First-principles data

Formula; Theory; Remark; Added thickness [Å]; Energy per cation from its crystalline oxide [eV]
amorphous SiO₂/HfO₂ gate stack with 50% In–50% Sr oxide dipole layer; DFT-r2SCAN; a learned potential made the glass; 2.42; -0.475